First-principles data

r2SCAN gives Ta3CoB4 in P21/m a net magnetic moment of 0.00 μB per formula unit. PBE+U predicts that EuCo2Ga3 in Cmcm (remark: other calculations of this phase find no net moment) has a net magnetic moment of 7.13 μB per formula unit. HSE06 predicts that Zn2AlPN4 in Pmn21 has a net magnetic moment of 0.00 μB per formula unit. r2SCAN predicts that Cr2Ru3Ir3 in Fmmm (remark: doubtful; another spin order may be lower) has a net magnetic moment of 1.69 μB per formula unit. r2SCAN+U predicts that CuCoGaF6 in P-31c has a net magnetic moment of 0.00 μB per formula unit. r2SCAN+U gives Li6Ni2O7 in P-1 a net magnetic moment of 0.00 μB per formula unit. r2SCAN+D4 gives TiO2 in Pmmn a net magnetic moment of 0.00 μB per formula unit. PBE predicts that CsPtSn4 in I4/mcm has a net magnetic moment of 0.00 μB per formula unit. r2SCAN+rVV10 predicts that Ba2CaAs2 in P3m1 has a net magnetic moment of 0.00 μB per formula unit. LDA predicts that FePtNi2 in Pmmm (remark: another spin order may be lower) has a net magnetic moment of 4.16 μB per formula unit. r2SCAN predicts that marcasite-type NiSb2 has a net magnetic moment of 0.00 μB per formula unit. AM05 predicts that W2CoNiSi2 in R-3m (remark: another spin order may be lower) has a net magnetic moment of 1.18 μB per formula unit. PBE predicts that AgCuCl2 in I-42d has a net magnetic moment of 0.00 μB per formula unit. r2SCAN predicts that SrNd2O4 in Pnma (remark: 4f moments left out) has a net magnetic moment of 0.00 μB per formula unit. optB86b-vdW predicts that LaSbTe3 in R3m has a net magnetic moment of 0.00 μB per formula unit. PBEsol gives Ru3Ge in P4/mmm a net magnetic moment of 0.00 μB per formula unit.